Simulation summary

L12 TiRh3 by RPBE -> cell volume V (Z = 1) 58.12 Å³